{"compound": "In₃Te", "space_group": "No. 44", "method": "r2SCAN+rVV10", "ΔE_hull [meV per atom]": 73, "crystal binding energy relative to isolated atoms [eV per atom]": 2.76, "DOS at the Fermi level [per eV per atom]": 0.31, "bare electronic specific heat coefficient γ [mJ/(mol K²)]": 2.92, "calculated density [g/cm3]": 6.79, "formation enthalpy with spin-orbit coupling [eV per atom]": -0.145}
{"compound": "Nb₃CaO₆", "space_group": "No. 71", "method": "r²SCAN", "constant-pressure heat capacity at 300 K [J/(mol K)]": 198, "gravimetric heat capacity (T = 300 K) [J/(g K)]": 0.478, "electronic contribution to the heat capacity [J/(mol K)]": 1}
{"compound": "GaVTaC", "space_group": "No. 186", "method": "r²SCAN", "ΔE_hull [meV per atom]": 20, "crystal binding energy relative to isolated atoms [eV per atom]": 6.33, "DOS at the Fermi level [per eV per atom]": 0.45, "bare electronic specific heat coefficient γ [mJ/(mol K²)]": 4.20, "calculated density [g/cm3]": 9.98, "formation enthalpy with spin-orbit coupling [eV per atom]": -0.565}
{"compound": "ScMgAuGa", "space_group": "F-43m", "method": "r²SCAN", "ΔE_hull [meV per atom]": 28, "crystal binding energy relative to isolated atoms [eV per atom]": 3.64, "DOS at the Fermi level [per eV per atom]": 0.29, "bare electronic specific heat coefficient γ [mJ/(mol K²)]": 2.80, "calculated density [g/cm3]": 7.65, "formation enthalpy with spin-orbit coupling [eV per atom]": -0.649}
{"compound": "Al₂RuW", "space_group": "No. 139", "method": "PBEsol+DMFT", "γ [mJ/(mol K²)]": 7.428}
{"compound": "Ni2Ga with Cu on 6 of 16 Ni sites and Al on 1 of 8 Ga sites", "method": "r²SCAN", "volume change on formation from the elements [%]": -13.4, "formation energy [eV/atom]": -0.285, "reaction energy for formation from competing phases [eV/atom]": 0.027}
{"compound": "Ta2Te3", "space_group": "P21/m", "method": "r2SCAN+rVV10", "ΔE_hull [meV per atom]": 60, "crystal binding energy relative to isolated atoms [eV per atom]": 5.20, "DOS at the Fermi level [per eV per atom]": 0.31, "bare electronic specific heat coefficient γ [mJ/(mol K²)]": 3.60, "calculated density [g/cm3]": 9.42, "formation enthalpy with spin-orbit coupling [eV per atom]": -0.355}
{"compound": "Ti₂BaCaO₆", "space_group": "No. 38", "method": "r²SCAN", "lowest ω_opt(Γ) (< 0 if imaginary) [1/cm]": 94.78, "Cp(300 K) [J/(mol K)]": 197.1, "third-law entropy at 298.15 K [J/(mol K)]": 201.8}
{"compound": "TaMo2", "space_group": "P-3m1", "method": "r²SCAN", "ΔE_hull [meV per atom]": 25, "crystal binding energy relative to isolated atoms [eV per atom]": 6.56, "DOS at the Fermi level [per eV per atom]": 0.47, "bare electronic specific heat coefficient γ [mJ/(mol K²)]": 3.36, "calculated density [g/cm3]": 12.66, "formation enthalpy with spin-orbit coupling [eV per atom]": -0.164}
{"compound": "PrHg", "space_group": "Pm-3m", "method": "r²SCAN", "ΔE_hull [meV per atom]": 0.0, "DOS at the Fermi level [per eV per atom]": 1.01, "bare electronic specific heat coefficient γ [mJ/(mol K²)]": 4.76, "calculated density [g/cm3]": 9.99, "total moment (4f moments not included) [μB per formula unit]": 0.48, "formation enthalpy with spin-orbit coupling [eV per atom]": -0.588}
{"compound": "InIrSc", "space_group": "No. 189", "method": "r²SCAN", "ΔE_hull [meV per atom]": 50, "crystal binding energy relative to isolated atoms [eV per atom]": 5.25, "DOS at the Fermi level [per eV per atom]": 0.60, "bare electronic specific heat coefficient γ [mJ/(mol K²)]": 4.26, "calculated density [g/cm3]": 10.47, "formation enthalpy with spin-orbit coupling [eV per atom]": -0.726}
{"compound": "Ba8Au2Ga", "space_group": "Cm", "method": "r²SCAN", "ΔE_hull [meV per atom]": 79, "crystal binding energy relative to isolated atoms [eV per atom]": 2.69, "DOS at the Fermi level [per eV per atom]": 0.90, "bare electronic specific heat coefficient γ [mJ/(mol K²)]": 23.4, "calculated density [g/cm3]": 4.87, "formation enthalpy with spin-orbit coupling [eV per atom]": -0.328}